Simulation summary

1. AsLaLi (P63/mmc, hexagonal): DFT (r2SCAN) unit cell volume (Z = 2) 134.6 Å³
2. Br2CoSe (Immm, orthorhombic): r2SCAN+rVV10 unit cell volume (Z = 2) 181.9 Å³
3. Os2Y (Fd-3m, cubic): PBEsol+U unit cell volume 421.9 Å³, number of atoms in the cell 24
4. Ni3Zn (I4/mmm, tetragonal): r2SCAN+rVV10 unit cell volume (8 atoms) 87.24 Å³